Simulation summary

At the DFT-PBEsol level, NiGe2 [Fm-3m, #225] shows a θ_D^el of 294.2 K.